With DFT-PBE, we obtain for La2Ir3Si2 (Cmcm) a ΔH$_{f}$ of -0.94 eV atom⁻¹.
With DFT-PBEsol, we obtain for a neutral Al-on-Hf antisite in BaHfAl4 (R3m) (under +1% of biaxial strain in the (111) plane, 24-atom cell, from the pure elements) (remark: doubtful: it includes the strain energy of another functional's geometry) a ΔE$_{f}$ of 0.24 eV.
With PET-OMAD-S+D3(BJ) (machine-learned potential), we obtain for Be4Te3Se (P-43m) a lattice thermal conductivity (κ$_{xx}$ + κ$_{yy}$ + κ$_{zz}$)/3 at 300 K of 57.15 W/mK and a mean κ$_{lat}$ of the monoisotopic crystal at T = 300 K of 82.53 W/mK.
Calculations on Pb$_{6}$SeS$_{2}$Te$_{3}$ (P31m) with DFT-HSE06 yield a theoretical minimum direct band gap of 1.448 eV.